Pd$_2$MgAs (Cmcm, #63), (001) surface plane, thickness t = 7.2 Å by PBEsol => density of states within about 0.2 eV of the Fermi level 0.608 states/eV per atom
InNi2Si2 (I4/mmm), on the lattice of MgNi2Si2 by LDA => density of states within about 0.2 eV of the Fermi level 0.504 states/eV per atom
Nb2NiBi (P21/m), -0.5% biaxial strain in the (010) plane by r2SCAN+SOC => density of states within about 0.2 eV of the Fermi level 0.815 states/eV per atom, energy relative to the unstrained cell 0.222 meV/atom, mean in-plane stress, positive in tension -0.520 GPa
AuCo$_4$Tb (F$\bar{4}$3m, #216) by PBEsol+SOC => density of states within about 0.2 eV of the Fermi level 2.003 states/eV per atom, largest spin moment on one atom 5.714 μB, largest orbital moment on one atom, in size 1.250 μB
SnGa$_3$Co$_4$ (R$\bar{3}$m, #166) by r²SCAN => density of states within about 0.2 eV of the Fermi level 0.379 states/eV per atom, spin polarisation near the Fermi level 20.74 %, shear modulus (Hill average) 69.34 GPa, Young's modulus (Hill average) 183.2 GPa, elastic constant C11 283.6 GPa, elastic constant C12 121.6 GPa
NiLaSrO$_4$ (I4mm, #107), (100) surface plane, thickness t = 3.8 Å by PBEsol => density of states within about 0.2 eV of the Fermi level 0.373 states/eV per atom, largest spin moment on one atom 0.636 μB
Co$_2$ZrP$_2$ (P$\bar{3}$m1, #164), under uniaxial strain of +3% in the [11$\bar{2}$0] direction, other dimensions fixed by PBEsol => density of states within about 0.2 eV of the Fermi level 0.845 states/eV per atom, energy relative to the unstrained cell 10.78 meV/atom, uniaxial stress, positive in tension 8.237 GPa
V9Ir (C2/m) by HSE06 => density of states within about 0.2 eV of the Fermi level 0.860 states/eV per atom
CuMg$_2$ (P4/mmm, #123) by r²SCAN => density of states within about 0.2 eV of the Fermi level 0.364 states/eV per atom, mean Fermi velocity 9.512 10⁵ m/s, energy relative to the P-3m1 structure -75.34 meV/atom
TaTi$_2$WC$_4$ (R3m, #160), lattice fixed to that of WTi$_2$VC$_4$ by r²SCAN => density of states within about 0.2 eV of the Fermi level 0.299 states/eV per atom
Mg2WCu3 (P4/mmm) by r²SCAN => density of states within about 0.2 eV of the Fermi level 0.386 states/eV per atom, Drude plasma energy (mean over directions) 6.352 eV, Drude plasma energy (in the basal plane) 6.877 eV, Drude plasma energy (along c) 5.143 eV, resistivity times mean free path, ρλ (mean over directions) 9.428 10⁻¹⁶ Ω m², resistivity times mean free path, ρλ (in the basal plane) 8.541 10⁻¹⁶ Ω m²
MgMoRu2 (P4/mmm) by r²SCAN => density of states within about 0.2 eV of the Fermi level 0.491 states/eV per atom, mean Fermi velocity 3.887 10⁵ m/s, Drude plasma energy (mean over directions) 4.378 eV, Drude plasma energy (in the basal plane) 4.984 eV, Drude plasma energy (along c) 2.796 eV, resistivity times mean free path, ρλ (mean over directions) 13.36 10⁻¹⁶ Ω m²
FeCsSb (P4/nmm, #129), P = 4 GPa by mBEEF => density of states within about 0.2 eV of the Fermi level 0.500 states/eV per atom, largest spin moment on one atom 2.850 μB
AlCu$_2$Ir (I4/mmm, #139), lattice fixed to that of NiCu$_2$Al by LDA => density of states within about 0.2 eV of the Fermi level 0.450 states/eV per atom, mean Fermi velocity 5.652 10⁵ m/s
AlTi$_2$SiGe (Imm2, #44) by PBEsol => density of states within about 0.2 eV of the Fermi level 0.524 states/eV per atom, shear modulus (Hill average) 78.34 GPa, Young's modulus (Hill average) 196.7 GPa, Poisson's ratio (Hill average) 0.256, longitudinal speed of sound in a polycrystal 7.001 km/s, transverse speed of sound in a polycrystal 4.011 km/s
Ga$_3$AlN$_2$Sb$_2$ (P3m1, #156) by PBEsol+SOC => density of states within about 0.2 eV of the Fermi level 0.217 states/eV per atom
AlIn$_2$PAs$_2$ (P$\bar{3}$m1, #164), (10$\bar{1}$0) surface plane, thickness t = 13.4 Å by r²SCAN => density of states within about 0.2 eV of the Fermi level 0.227 states/eV per atom
Rh$_2$BaAs (R$\bar{3}$m, #166) by optB88-vdW => density of states within about 0.2 eV of the Fermi level 0.428 states/eV per atom, mean Fermi velocity 4.239 10⁵ m/s
ScRh4Al3 (Pmmm), on the lattice of ScRh4Ga3 by LDA (VWN) => density of states within about 0.2 eV of the Fermi level 0.290 states/eV per atom
WIrCoCu (F-43m), at 2 GPa by PBEsol => density of states within about 0.2 eV of the Fermi level 0.593 states/eV per atom, mean Fermi velocity 2.679 10⁵ m/s, spin polarisation near the Fermi level 52.06 %, largest spin moment on one atom 0.923 μB
Zr$_3$O (R$\bar{3}$c, #167), +1.5% uniaxial deformation along [11$\bar{2}$0] by PBEsol => density of states within about 0.2 eV of the Fermi level 0.453 states/eV per atom, energy relative to the unstrained cell 1.697 meV/atom, uniaxial stress, positive in tension 2.094 GPa
GaInZn$_2$Ag$_4$ (Cmmm, #65), +1.5% uniaxial deformation along [001] by r²SCAN => density of states within about 0.2 eV of the Fermi level 0.272 states/eV per atom, energy relative to the unstrained cell 0.583 meV/atom, uniaxial stress, positive in tension 0.726 GPa
Au$_2$IrZn$_3$ (P4/mmm, #123) by PBEsol => density of states within about 0.2 eV of the Fermi level 0.249 states/eV per atom
PtCo$_4$Fe (P6/mmm, #191), +4.5% shear, axes [0001] and [11$\bar{2}$0] by r2SCAN-L => density of states within about 0.2 eV of the Fermi level 0.796 states/eV per atom, spin polarisation near the Fermi level -67.44 %, largest spin moment on one atom 2.789 μB